DFT results

Task: estimate the r²SCAN result for Hf3GeO8 [I-42m].
Answer: hole Fröhlich coupling constant 3.92, h⁺ polaron binding energy 278 meV, polaron effective mass mp* (holes) 5.8 m₀ and average longitudinal optical (LO) phonon energy 67 meV

Q: What does r²SCAN give for TlScS2 [P6_3/mmc]?
A: The hole Fröhlich coupling constant is 1.25, the h⁺ polaron binding energy is 40 meV, the polaron effective mass mp* (holes) is 0.48 m₀ and the average longitudinal optical (LO) phonon energy is 31 meV.